We ran DFT (LDA) on InSbTe3 (R3m) and found that its unit-cell volume (hexagonal axes) is 455.7 Å³ and its number of atoms in the cell is 15.
When FeNi4Zn2Sn (P4/mmm) is calculated with DFT-r2SCAN (remark: not the ground state; doubtful), the unit-cell volume (Z = 1) is 100.2 Å³.
We ran DFT-r2SCAN on CaAgZn (Pnma) and found that its unit cell volume is 261.5 Å³, its number of formula units Z is 4 and its volume per atom is 21.79 Å³.
When BaHgIn2Te4 (P4/nbm) is calculated with r²SCAN+rVV10, the unit cell volume (Z = 2) is 539.7 Å³ and the volume per atom is 33.73 Å³.
When Ag2CaH2Cl2 (P4/mmm) is calculated with PBE+D3(BJ), the volume of the unit cell is 142.6 Å³, the number of atoms in the cell is 7 and the volume per atom is 20.37 Å³.
We ran EAM (force field) on WPd2Pt (I4/mmm) and found that its unit cell volume is 126.2 Å³ and its number of formula units Z is 2.
We ran SCAN on TiNbCN (Cm) and found that its unit cell volume (Z = 6) is 251.9 Å³ and its volume per atom is 10.50 Å³.
We ran DFT-PBEsol on Zn3P2O8 (P-1) and found that its unit-cell volume (13 atoms) is 146.0 Å³.
When cubic zinc(II) sulfide is calculated with DFT-PBE, the volume of the unit cell (8 atoms) is 160.5 Å³.
We ran r²SCAN+U on SmMnTeO6 (Cc) and found that its unit cell volume is 464.4 Å³ and its number of formula units Z is 4.
When Be5ZnO6 (P31m) is calculated with MACE-MPA-0 (machine-learned potential), the unit cell volume (Z = 1) is 94.02 Å³ and the volume per atom is 7.835 Å³.
When Pb3GeSn2 (Imm2) is calculated with PBE+D3(BJ), the cell volume V is 441.2 Å³ and the number of formula units Z is 2.
When Mg5S4Te (R3m) is calculated with DFT-r2SCAN, the volume of the conventional unit cell (hexagonal axes, 30 atoms) is 739.4 Å³.
When Ru2OsIr3Zn2 (P-6m2) is calculated with DFT-PBE, the volume of the conventional unit cell is 113.0 Å³ and the number of atoms in the cell is 8.
We ran DFT-r2SCAN on ScSb2 (P4/nmm) and found that its volume of the unit cell (Z = 2) is 149.4 Å³.
When Ta3NbAu (Cm) is calculated with DFT-PBEsol, the cell volume V (Z = 2) is 175.1 Å³.
When trigonal BaSi2 (P-3m1) is calculated with PET-OMAD-S (machine-learned potential), the unit cell volume (3 atoms) is 73.73 Å³.
When KCuAm2Se4 (Cmcm) is calculated with r²SCAN+rVV10, the volume of the unit cell is 843.8 Å³ and the number of atoms in the cell is 32.
We ran DFT-PBEsol on B2 iron monoaluminide and found that its conventional cell volume (2 atoms) is 23.03 Å³ and its volume per atom is 11.52 Å³.
When W3PN2 (R32) is calculated with r²SCAN-L, the unit-cell volume (hexagonal axes) is 216.8 Å³ and the number of atoms in the cell is 18.
We ran PET-OMAD-S+D3(BJ) (machine-learned potential) on Mo2W2Se7S (Cm) and found that its unit cell volume is 443.1 Å³ and its number of formula units Z is 2.
We ran r²SCANh on antifluorite rubidium sulphide and found that its volume of the conventional unit cell (12 atoms) is 467.5 Å³.
We ran PBE+D4 on Li2NaAs (Fm-3m) and found that its cell volume V is 260.8 Å³ and its number of atoms in the cell is 16.
We ran MACE-MPA-0 (machine-learned potential) on ZrWSi (P-62m) and found that its unit-cell volume (9 atoms) is 150.6 Å³.